Calculated properties

r2SCAN gives Cu2GaAlSe2S2 (C2, #5) a single-crystal elastic constant C44 of 47.1 GPa, a single-crystal elastic constant C55 of 21.6 GPa, a single-crystal elastic constant C66 of 47.8 GPa, a single-crystal elastic constant C15 of 0.6 GPa, a single-crystal elastic constant C25 of -0.3 GPa and a single-crystal elastic constant C35 of -0.1 GPa.
r2SCAN predicts that the (100) surface of V3Mn2Ru (P4/mmm) (ending in Mn2Ru over 3 V and, on the other side, ending in 3 V over Mn2Ru) has an averaged surface energy E_surf of 2.45 J/m^2 and a directionally averaged mean tensile surface stress f of 1.7 N/m.
r2SCAN+rVV10 gives Cs2NaGdAt6 (Fm-3m) a hull distance of 24 meV per atom, a density ρ of 5.84 g/cc and a formation energy with SOC of -1.295 eV/atom.
r2SCAN's bands fitted to HSE06's (with spin-orbit coupling) gives Sr10Au5Bi2Sb3 (I4/mmm, #139) (temperature: 600, bands: hse06, carriers: electrons, doping: 19) a band-gap energy of the bands employed, from HSE06 with spin-orbit coupling (SOC) of 0.50 eV.
r2SCAN+D3(BJ) predicts that C10H22Cl4Se2Sn (C2/c, #15) (remark: doubtful) has a mh* (harmonic average over directions) of 8.685 m_e.
r2SCAN predicts that MgZrPd2Ga2 (P-3m1, #164) has a L* (CIELAB colour) of 73, an a* (CIELAB colour) of 2, a CIELAB b* of -4 and a metric chroma C*ab of 5.
r2SCAN+rVV10 gives RbBiSnS3 (P21/m, #11) an E_exf of 24.1 meV/Å^2, a per-atom exfoliation energy of 63 meV per atom and a depth of the monolayer valence band maximum below the vacuum level of 5.20 eV.
r2SCAN+U gives UTiF7 (P21, #4) a magnetic moment of 0.33 Bohr magnetons per atom.